compound & symmetry & theory & result \\
\hline
monoclinic Y$_{4}$AsP$_{2}$Se & P2/m & PET-OMat-S (machine-learned potential) & lowest optical phonon at the zone centre (negative if imaginary) 98.26 cm⁻¹ \\
tetragonal In$_{2}$AuPd$_{9}$ & P4/mmm & DFT-r2SCAN & plasma frequency 3.86 eV; rms Fermi velocity 3.43 ×10⁵ m/s; resistivity times mean free path 13.7 ×10⁻¹⁶ Ω m²; lowest plasma frequency 3.67 eV; highest plasma frequency 3.95 eV; resistivity times mean free path along best axis 13.6 ×10⁻¹⁶ Ω m² \\